First-principles data

Crystal & Symmetry & Theory & Result \\
\hline
Mo3AsP2 & P-62c & rev-vdW-DF2 & unit cell volume (12 atoms) 180.5 Å³ \\
hexagonal Ta$_5$MoN$_6$ & P-6 & GGA-PBEsol & unit cell volume (Z = 1) 133.4 Å³ \\
trigonal Zn$_2$OCl$_2$ & P-3m1 & r2SCAN+D3(BJ) & unit-cell volume 78.55 Å³; number of atoms in the cell 5; volume per atom 15.71 Å³ \\
tetragonal WTiC$_2$ & P-4m2 & GGA-PBE & unit cell volume 52.16 Å³; number of formula units Z 1 \\
NbFeSb half-Heusler & - & r²SCAN & unit cell volume (Z = 4) 208.0 Å³ \\
Co4CuC4 & I4/m & r²SCAN & unit-cell volume 179.3 Å³; number of atoms in the cell 18 \\
La6Nd4Ir23 & C2/m & r²SCAN & unit cell volume 2476 Å³; number of formula units Z 4 \\
tetragonal CaTiPt$_2$Sn & I-4m2 & r²SCAN & unit cell volume 206.6 Å³; number of formula units Z 2; volume per atom 20.66 Å³ \\
hexagonal BaCuSb & P6$_3$/mmc & r²SCAN & unit-cell volume (6 atoms) 175.4 Å³; volume per atom 29.23 Å³ \\
tetragonal YTi$_2$Rh$_3$ & P4/mmm & LDA & unit cell volume 94.16 Å³; number of formula units Z 1 \\
orthorhombic CrF$_2$ & Pna2$_1$ & r2SCAN+U+rVV10 & unit cell volume (12 atoms) 150.5 Å³ \\
tetragonal HfZr$_3$Pd$_2$ & P4mm & GGA-PBEsol & volume of the unit cell 115.6 Å³; number of atoms in the cell 6; volume per atom 19.27 Å³ \\
pyrite FeS2 & Pa-3 & GGA-PBE & volume of the unit cell 157.8 Å³; number of atoms in the cell 12; volume per atom 13.15 Å³ \\
Zr2MoPd & P4/mmm & r²SCAN & unit-cell volume (Z = 1) 74.11 Å³; volume per atom 18.53 Å³ \\
Cu3TaSe2S2 & Cmm2 & HSE & unit cell volume 363.2 Å³; number of formula units Z 2 \\
orthorhombic Pt$_6$CoAl$_2$ & Fmmm & GGA-PBEsol & unit cell volume (Z = 4) 506.9 Å³ \\
La2ON & I41/amd & r2SCAN+rVV10 & unit-cell volume (16 atoms) 281.9 Å³; volume per atom 17.62 Å³ \\
orthorhombic PtAu$_3$ & Pmm2 & LDA & unit-cell volume (4 atoms) 64.77 Å³; volume per atom 16.19 Å³ \\
CoGe2 & I4/mmm & WC & volume of the unit cell 84.43 Å³; number of atoms in the cell 6; volume per atom 14.07 Å³ \\
Al2WCN2 & R3m & r²SCAN & unit-cell volume (hexagonal axes) 190.3 Å³; number of formula units Z 3 \\
monoclinic ZrTiW$_4$Mo$_6$ & C2/m & HSE & conventional cell volume (24 atoms) 382.7 Å³; volume per atom 15.95 Å³ \\
NaAgTl2S2Se2 & C2 & HSE & conventional cell volume 457.6 Å³; number of formula units Z 2 \\
L10 MnPd & P4/mmm & r²SCAN & unit cell volume (2 atoms) 29.38 Å³; volume per atom 14.69 Å³ \\
2H-SnS2 & P-3m1 & LDA & cell volume (3 atoms) 64.25 Å³; volume per atom 21.42 Å³ \\
spinel ZnCr2S4 & Fd-3m & r²SCAN & cell volume (Z = 8) 1001 Å³ \\
tetragonal LaRhAsF & P4/nmm & r²SCAN & volume of the conventional unit cell (8 atoms) 142.2 Å³ \\
tetragonal Co$_2$NiCu & I4/mmm & EAM (force field) & volume of the conventional unit cell 89.83 Å³; number of atoms in the cell 8; volume per atom 11.23 Å³ \\
cubic Ta$_3$AlC & Pm-3m & PET-OMAD-S (machine-learned potential) & conventional cell volume (5 atoms) 76.14 Å³ \\
hexagonal MoNi$_3$ & P6$_3$/mmc & GGA-PBEsol & cell volume 91.77 Å³; number of atoms in the cell 8 \\
ZnTe & - & GGA-PBE & unit cell volume (Z = 4) 239.4 Å³; volume per atom 29.92 Å³ \\
Rb4OBr2 & I4/mmm & r2SCAN+rVV10 & volume of the unit cell 494.9 Å³; number of formula units Z 2 \\
Hf2C & P-3m1 & r²SCAN & unit cell volume (3 atoms) 49.40 Å³ \\